Simulation summary

## Be₂Ge₂As₃P in C2
an optimally tuned hybrid with spin-orbit coupling results
computed band-gap energy: 1.31 eV

## Pb₄GeTe₅ in R3̄m
r²SCAN0 results
computed band-gap energy: 1.73 eV

## YMgTe₂ in Amm2
HSE06 results
computed band-gap energy: 0.00 eV

## AgCu(SO₄)₂ in C2/m
HSE06 results
computed band-gap energy: 0.29 eV

## CaSnB12 in Fm-3m
HSE06 results
computed band-gap energy: 0.89 eV

## Pd₆AgAu₃Sn₂ in Cm
AM05 results
computed band-gap energy: 0.00 eV

## zinc-blende cobalt mononitride
r²SCAN results
computed band-gap energy: 0.00 eV

## arsenic(III) oxide in P4̄2₁c
evGW0 results
computed band-gap energy: 6.18 eV
observed: As2O3 (phase not stated): band gap 4.0 eV (approximate value)